ordered Ga0.2Al0.8As0.6P0.4 [R3m] by PET-OMAD-S (machine-learned potential) → lowest optical phonon at the zone centre (negative if imaginary) 49.41 cm⁻¹, mean lattice thermal conductivity at 300 K 35.41 W/(m K), lattice thermal conductivity across the c axis at 300 K 40.62 W/(m K), lattice thermal conductivity along the c axis at 300 K 25.00 W/(m K), mean lattice thermal conductivity at 300 K with a single isotope of each element 35.65 W/(m K)
Pd3ScMg2 [P4/mmm], +3% uniaxial strain along [110] by DFT-PBEsol → lowest optical phonon at the zone centre (negative if imaginary) 87.21 cm⁻¹
Mg2Au2Sr3P4 [P-3m1], on the lattice of Sr3Ag2Mg2P4 by hybrid DFT (HSE06) → lowest optical phonon at the zone centre (negative if imaginary) 45.54 cm⁻¹
Zn2MgSr [R-3m], on the lattice of SrMgCu2 by MACE-MPA-0 (machine-learned potential) → lowest optical phonon at the zone centre (negative if imaginary) 93.38 cm⁻¹
In3AgLa2 [P3m1] by DFT-PBEsol → lowest optical phonon at the zone centre (negative if imaginary) 76.02 cm⁻¹
rock-salt MgO, +4.5% shear strain between [001] and [110] by DFT (r2SCAN) → lowest optical phonon at the zone centre (negative if imaginary) 396.0 cm⁻¹
Ca2SnO4 [Pbam] by rigid-ion Morse (force field) → lowest optical phonon at the zone centre (negative if imaginary) 93.34 cm⁻¹
SbSBr [C2/m] by MACE-MPA-0+D3(BJ) (machine-learned potential) → lowest optical phonon at the zone centre (negative if imaginary) 46.14 cm⁻¹
TiCdCu2S2Te2 [Fmm2], at 2 GPa by DFT (r2SCAN) → lowest optical phonon at the zone centre (negative if imaginary) 44.42 cm⁻¹
GaBP2 [P3m1] by SevenNet-l3i5 (machine-learned potential) → lowest optical phonon at the zone centre (negative if imaginary) 65.70 cm⁻¹
Pb5CuY [P4/mmm] by DFT-PBEsol → lowest optical phonon at the zone centre (negative if imaginary) 35.91 cm⁻¹
ordered Ba0.25Sr0.5Ca0.25Se [P2/m], -3% uniaxial strain along [100], other dimensions held by DFT (r2SCAN) → lowest optical phonon at the zone centre (negative if imaginary) 63.15 cm⁻¹
GaNi4Nb [C2/m], -2% biaxial strain in the (010) plane by DFT (r2SCAN) → lowest optical phonon at the zone centre (negative if imaginary) 127.3 cm⁻¹
C15 Co2La [Fd-3m] by vdW-DF-C09 → lowest optical phonon at the zone centre (negative if imaginary) 123.7 cm⁻¹
SnNa2TeO6 [R3], +1% uniaxial strain along [0001] by DFT-PBEsol → lowest optical phonon at the zone centre (negative if imaginary) 136.6 cm⁻¹, mean electronic relative permittivity 3.330, long-wavelength refractive index (mean over directions) 1.825, birefringence (extraordinary less ordinary index) -0.228
CuF3 [P6322], -2% biaxial strain in the (10-10) plane by DFT (r2SCAN) → lowest optical phonon at the zone centre (negative if imaginary) 167.4 cm⁻¹